First-principles data

crystal; space group; system; theory; remark; result
barium bismuth oxide Ba3Bi2O6; P-1, triclinic; n-type carriers; r2SCAN with spin–orbit coupling; -; "peak τ-scaled power factor σS²/τ at 300 K 4.8 ×10¹⁰ W/(m K² s); peak τ-scaled power factor σS²/τ at 600 K 4.5 ×10¹⁰ W/(m K² s); peak τ-scaled power factor σS²/τ at 900 K 5.1 ×10¹⁰ W/(m K² s)"
La2GeBr2; R-3m, rhombohedral; -; HSE06; -; calculated band-gap energy 0.73 eV
GdTaO4; P2/c; (010) surface, ending in 2 O over Gd; r2SCAN; -; outward displacement of the outermost O atoms relative to the slab centre 0.00 Å
C6H6B2O4F2; P-1, triclinic; -; r2SCAN with spin–orbit coupling; -; "hole-band spin splitting 0.00 meV; valence-band spin-splitting strength αv 0.00 eV Å; spin-splitting energy ΔE (CB) 0.00 meV; CB spin-splitting coefficient α 0.00 eV Å"
film of gallium arsenide (110) on V2MoO8(010); -; -; r2SCAN+rVV10; -; "work of separation W_sep 0.95 J m⁻²; shortest film–substrate distance 1.82 Å"
In2GaBP4; Pmm2; -; PET-OMat-S+D3(BJ) (machine-learned potential); -; V/N 20.1 Å3/atom
rock-salt sodium iodide; -; Schottky pair; r2SCAN; -; ΔEf in the infinite-separation limit with full formal charges 1.67 eV
BeSrSbH; P3m1, trigonal; +3% uniaxial strain parallel to [0001]; PET-MAD-S 1.6 (machine-learned potential); without LO-TO splitting; highest phonon wavenumber at q = 0 (without LO–TO splitting) 1470 cm^-1
intermetallic Sc5MgRu6; Immm, orthorhombic; -; r2SCAN; -; "imaginary dielectric function ε2 (interband only) at 3 eV 12; imaginary dielectric function ε2 (interband only) at 5 eV 13"
calcium actinium indium bromide CaAcInBr6; P-31c, trigonal; -; r2SCAN+rVV10; -; "minimum Ca–Br interatomic distance 2.89 Å; minimum Ac–Br interatomic distance 3.04 Å; minimum In–Br interatomic distance 3.26 Å"
Zr2Se3S3; Pm, monoclinic; -; r2SCAN+rVV10; -; bulk modulus B0 38 GPa
Cu2Nd2O2SeS; P4mm, tetragonal; -; r2SCAN; -; "minimum Nd–O interatomic distance 2.32 Å; minimum Cu–S interatomic distance 2.37 Å; minimum Cu–Se interatomic distance 2.54 Å"
scandium titanium tantalum nitride ScTi2TaN4; P2/m, monoclinic; -; r2SCAN; -; "Sc 3d PDOS at EF (states/eV/Sc atom) 0.25; Ti 3d PDOS at EF (states/eV/Ti atom) 0.87; Ta 5d PDOS at EF (states/eV/Ta atom) 0.55; N 2p PDOS at EF (states/eV/N atom) 0.11"
Cu3K2P4O12F4; P21/c, monoclinic; -; r2SCAN; -; "B/G 1.61; longitudinal wave velocity 4.39 km s⁻¹; shear sound velocity 2.56 km s⁻¹; vm 2.84 km s⁻¹; Debye temperature 361 K; minimum lattice contribution to the thermal conductivity 0.97 W/m-K"
intermetallic TaCu; Cmcm, orthorhombic; -; r2SCAN; -; "density of states N(E) averaged over approximately EF ± 0.2 eV 0.671 states/eV per atom; mean Fermi velocity ⟨vF⟩ 3.892 10⁵ m/s; GH 55.49 GPa; E_VRH 151.5 GPa; Poisson's ratio (Hill) 0.365; longitudinal wave speed cL in a polycrystal 4.362 km s⁻¹"
potassium scandium fluoride KSc2F7; Cmmm, orthorhombic; n-type carriers; r2SCAN with spin–orbit coupling; -; "thermopower at 900 K for a doping level of 1e+18 cm⁻³ -800 μV K⁻¹; thermopower at 900 K for a doping level of 1e+19 cm⁻³ -601 μV K⁻¹; thermopower at 900 K for a doping level of 1e+20 cm⁻³ -404 μV K⁻¹; thermopower at 900 K for a doping level of 1e+21 cm⁻³ -216 μV K⁻¹"
cristobalite-type boron phosphate; I-4, tetragonal; Al_{B}; r2SCAN with HSE06 band edges; -; "zero-phonon line for hole capture in charge state -2 7.70 eV; Franck–Condon relaxation energy on hole trapping by the -2 charge state 1.94 eV; mean energy of the phonons coupled to hole capture by a centre of charge -2 94 meV; lower bound on the electron–phonon coupling strength (Huang–Rhys S) for hole capture at defect charge -2 20.7; luminescence band maximum for radiative capture of a hole by the defect with charge -2 5.76 eV"
InAcTeSe; I-4m2, tetragonal; -; optB86b-vdW; -; magnetization M 0.00 μB/atom
Ba3Se2O6Br2; C2/c, monoclinic; -; r2SCAN; -; "energy above hull (E_hull) 0.0 meV/atom; cohesive energy per atom 4.55 eV per atom; calculated density 4.74 g/cm^3"
barium strontium calcium sulfide BaSrCa2S4; Imma, orthorhombic; -; r2SCAN+rVV10; -; "magnitude of the Sr quadrupole coupling constant 12.5 MHz; highest ν_NQR(Sr) 2.04 MHz"
copper tin telluride Cu2SnTe3; Imm2, orthorhombic; (031) face; r2SCAN+rVV10; -; E_surf 0.44 J m⁻²
intermetallic Co2Pd3Zn4; P-3m1, trigonal; -; r2SCAN; -; V/N 13.3 Å3/atom
thallium zinc scandium fluoride TlZnScF6; Imma, orthorhombic; -; r2SCAN; -; heat of formation -3.18 eV per atom
CuAgB2S2Se2; C2; -0.8% biaxial strain in the (010) plane; PBEsol; -; "lowest zone-centre optic mode frequency (negative when imaginary) 38.68 cm^-1; average high-frequency dielectric constant 9.296; long-wavelength refractive index n∞ averaged over polarisation directions 3.049"
thallium molybdenum chloride TlMoCl6; R-3m, rhombohedral; -; r2SCAN+U+rVV10 shifted to the HSE06 gap; -; "calculated onset–gap separation (E_onset − E_gap) 0.13 eV; direct-transition absorption onset at α = 10 × 10⁴ cm⁻¹ 2.00 eV; coefficient of direct absorption for 589 nm light 18 per μm; limiting efficiency of a 0.5-micrometre-thick solar cell based on the direct absorption spectrum 27.7 %"
C16H11Cl4CsO6; P-1, triclinic; -; r2SCAN with spin–orbit coupling; -; "hole-band spin splitting 0.00 meV; valence-band spin-splitting strength αv 0.00 eV Å; spin-splitting energy ΔE (CB) 0.00 meV; CB spin-splitting coefficient α 0.00 eV Å"
CoCr2Se3S; Cm; at 600 K; r2SCAN; -; "cubic anharmonic force as a percentage of the harmonic force at classical thermal displacements 24; percentage of the inverse lifetime of heat-carrying phonons due to four-phonon collisions 15; coherences' conductivity κC as a percentage of total lattice thermal conductivity 11"
intermetallic SrPdNiGa5; Imm2, orthorhombic; +6.75% shear, axes [100] and [001]; PET-OMat-S (machine-learned potential); -; "total energy per atom referenced to zero strain 7.885 meV/atom; shear stress 2.027 GPa"
intermetallic La6Y5Sc; Immm, orthorhombic; -; r2SCAN; -; "cohesive energy per atom 3.96 eV per atom; calculated density 5.31 g/cm^3"
CsYCdBr6; P312; -; r2SCAN+rVV10; -; V/N 39.5 Å3/atom
HfZrSn2As2; Pmma; -; PBEsol; -; V/N 21.0 Å3/atom
Co-Zr-B metallic glass (16 at.% Zr and 9 at.% B, balance Co); -; -; r2SCAN; a learned potential made the glass; "mass density (ρ) 8.190 g/cm^3; formation energy -0.037 eV per atom"